* NbWMoSe6 (Cm, #8): r²SCAN+SOC (remark: doubtful: it includes the strain energy of another functional's geometry) heat of formation -0.8 eV/atom
* PdBe12 (I4/mmm, #139): DFT (r2SCAN) heat of formation -0.1 eV/atom